Simulation summary

1. uranium germanide UGe3 in Pm-3m: r2SCAN unit-cell volume 72.83 Å³, number of atoms in the cell 4
2. ordered Al0.25Ga0.75Te0.75Se0.25 in Cm: PET-OMAD-S+D3(BJ) (machine-learned potential) unit-cell volume 427.3 Å³, number of atoms in the cell 16
3. TiNbMoRu in F-43m: SevenNet-l3i5 (machine-learned potential) unit-cell volume 256.7 Å³, number of formula units Z 4
4. gold bismuth antimonide Au4BiSb3 in Pm-3m: r2SCAN unit-cell volume (8 atoms) 190.1 Å³
5. As2Na2OTi2 in I4/mmm: vdW-DF3-opt2 unit-cell volume (Z = 2) 247.8 Å³
6. uranium bismuth oxide UBi2O6 in P-3m1: r2SCAN unit-cell volume 125.0 Å³, number of formula units Z 1
7. barium nickel oxide BaNiO2 in I-42d: r2SCAN+U unit-cell volume 246.1 Å³, number of formula units Z 4, volume per atom 15.38 Å³
8. hafnium zirconium nitride Hf4ZrN5 in R-3m: r2SCAN unit-cell volume (hexagonal axes) 351.3 Å³, number of formula units Z 3, volume per atom 11.71 Å³
9. hcp Ta: PBE unit-cell volume 37.50 Å³, number of atoms in the cell 2, volume per atom 18.75 Å³
10. barium nickel zinc fluoride BaNiZnF6 in P312: PBEsol unit-cell volume (Z = 1) 136.0 Å³
11. CSi5 in Imm2: GFN1-xTB (tight binding) unit-cell volume 213.2 Å³, number of formula units Z 2
12. CsNO2 in C2: LDA unit-cell volume 178.0 Å³, number of formula units Z 2, volume per atom 22.24 Å³
13. tungsten zirconium oxide W3ZrO8 in P2/m: PBE unit-cell volume 141.1 Å³, number of atoms in the cell 12
14. Cd4SSe3 in I-42m: r2SCAN+rVV10 unit-cell volume 440.2 Å³, number of formula units Z 2
15. NdTiTe3 in Cmcm: r2SCAN+rVV10 unit-cell volume 573.6 Å³, number of formula units Z 4, volume per atom 28.68 Å³
16. BSb in P63/mmc: r2SCAN+rVV10 unit-cell volume 93.65 Å³, number of atoms in the cell 4
17. vanadium nickel silicide V2NiSi2 in Immm: HSE06 unit-cell volume 123.3 Å³, number of atoms in the cell 10, volume per atom 12.33 Å³
18. Ag2HgOSeSiTe2 in Cm: HSE06 unit-cell volume 438.9 Å³, number of formula units Z 2, volume per atom 27.43 Å³
19. HgMn5Br12 in C2/m: r2SCAN+U+rVV10 unit-cell volume (36 atoms) 985.0 Å³
20. intermetallic Rh2Co in C2/m: PET-OMat-S (machine-learned potential) unit-cell volume 157.9 Å³, number of formula units Z 4
21. TiSnO3 in I4/m: HSE06 unit-cell volume (40 atoms) 582.4 Å³
22. lanthanum ruthenium aluminum oxide La2RuAlO6 in P4/mmm: PBEsol unit-cell volume 114.2 Å³, number of formula units Z 1
23. scandium indium oxide ScInO3 in R32: PBEsol unit-cell volume (hexagonal axes) 363.6 Å³, number of formula units Z 6
24. Ti5Al3 in I4/mcm: PBEsol unit-cell volume (Z = 4) 524.0 Å³, volume per atom 16.38 Å³
25. Ge4S3Te in Amm2: r2SCAN unit-cell volume 363.1 Å³, number of formula units Z 2, volume per atom 22.69 Å³
26. CGeNbZr in P-3m1: PBEsol unit-cell volume 120.5 Å³, number of formula units Z 2
27. Al2AsGa2N5 in R3m: SevenNet-l3i5 (machine-learned potential) unit-cell volume (hexagonal axes, Z = 3) 356.8 Å³, volume per atom 11.89 Å³
28. MgSn2GeO4 in I4mm: rVV10 unit-cell volume 273.5 Å³, number of atoms in the cell 16, volume per atom 17.09 Å³
29. Ag2GeS2Te in Imm2: r2SCAN unit-cell volume (12 atoms) 303.4 Å³
30. strontium zinc oxide SrZn2O3 in Cmc21: r2SCAN0 unit-cell volume (Z = 4) 335.5 Å³
31. Y2Ir4GaSn3 in P-4m2: r2SCAN unit-cell volume 202.7 Å³, number of formula units Z 1, volume per atom 20.27 Å³
32. ClFNb2O11Ta3 in P1: r2SCAN+D4 unit-cell volume 553.3 Å³, number of atoms in the cell 36